DFT results

At the the study of adsorption in HSE06 (starting from r²SCAN's structures) level, the (10-14) surface of SrZrN2 in R-3m (remark: at this coverage) shows a HSE06-calculated hydrogen adsorption energy ΔE_H of -0.26 eV. According to the study of adsorption in HSE06 (starting from r²SCAN's structures), a B2 TaMo(110) slab has a HSE06-calculated hydrogen adsorption energy ΔE_H of -1.10 eV, a HSE06-calculated nitrogen adsorption energy ΔE_N of -2.10 eV and a hydrogen adsorption energy minus nitrogen adsorption energy with the HSE06 hybrid functional of 1.00 eV.